Computed values

When A15 Cr$_{3}$Ge is calculated with DFT (PBE), the unit cell volume is 95.86 Å³ and the number of formula units Z is 2.

When Mg$_{2}$GeSiN$_{4}$ (space group I$\bar{4}$, No. 82) is calculated with DFT (PBEsol) (remark: doubtful: it relaxed to a cell whose proportions differ from the given one's by over 8%), the unit cell volume is 178.6 Å³ and the number of formula units Z is 2.